Simulation summary

Calculations on TaMoIr₂ (I-4m2) with PBEsol (remark: without LO-TO splitting) yield a highest optical phonon frequency at Γ of 206 cm-1.
Calculations on In₅Sb₃Se₃ (Pmm2) with r2SCAN (remark: without LO-TO splitting) yield a highest optical phonon frequency at Γ of 236 cm-1.
With r2SCAN, we obtain for NiAs-type niobium(II) sulfide (+2% uniaxial strain along [1-100]) (remark: without LO-TO splitting) a highest optical phonon frequency at Γ of 375 cm-1.
Calculations on CsCl-type RhIn (Pm-3m) (-3% biaxial strain in the (001) plane, other dimensions held) with r2SCAN (remark: without LO-TO splitting) yield a highest optical phonon frequency at Γ of 208 cm-1.
With MACE-MPA-0 (machine-learned potential), we obtain for CsMnNiCl₆ (P312) (remark: without LO-TO splitting) a highest optical phonon frequency at Γ of 267 cm-1.
Calculations on La₇In (Fm-3m) (+3% uniaxial strain along [110]) with HSE06 (remark: without LO-TO splitting) yield a highest optical phonon frequency at Γ of 91 cm-1.
With r2SCAN, we obtain for NbRhSb (F-43m) (remark: has imaginary modes; without LO-TO splitting) a highest optical phonon frequency at Γ of 206 cm-1.
With r2SCAN, we obtain for HfZr₃C₄ (Pm-3m) (remark: without LO-TO splitting) a highest optical phonon frequency at Γ of 559 cm-1.
Calculations on PdAuIn₂ (Fm-3m) (on the lattice of PdNiIn2) with BEEF-vdW (remark: without LO-TO splitting) yield a highest optical phonon frequency at Γ of 153 cm-1.
With r2SCAN, we obtain for LaAg₂InO₄ (P-3m1) (remark: without LO-TO splitting) a highest optical phonon frequency at Γ of 629 cm-1.
With MACE-MPA-0 (machine-learned potential), we obtain for Ru₇Ir (P-6m2) (remark: without LO-TO splitting) a highest optical phonon frequency at Γ of 216 cm-1.
Calculations on SrTiV2O8 (C2/m) with r2SCAN (remark: without LO-TO splitting) yield a highest optical phonon frequency at Γ of 968 cm-1.